Crystal  Symmetry  Case  Method  Result
monoclinic Y2MoN3  C2/m, No. 12  -  PET-MAD, harmonic, on a structure that the potential relaxed and DFT didn't  ω_upper/ω_lower of the lowest phonon gap (MLIP, 1 if none) 1.06; vibrational zero-point energy calculated with a machine learning force field 58.0 meV per atom; MLIP vibrational entropy S_vib at 298 K 129.0 J/(mol K)
Mg2Ni3Si Laves phase  -  -  PBEsol+DMFT  Sommerfeld coefficient 6.558 mJ/(mol K²)
IrNiO4  I41md  (110) surface, 8.8 Å film  PBEsol+DMFT  Sommerfeld coefficient 15.372 mJ/(mol K²)
CdZn3Se4  P-43m  -  r²SCAN  vibrational entropy at 50 K 44.0 J/(mol K); vibrational entropy at 100 K 116.8 J/(mol K); vibrational entropy at 200 K 228.8 J/(mol K); vibrational entropy at 298 K 303.2 J/(mol K); vibrational entropy at 600 K 439.2 J/(mol K); vibrational entropy at 1000 K 540.8 J/(mol K)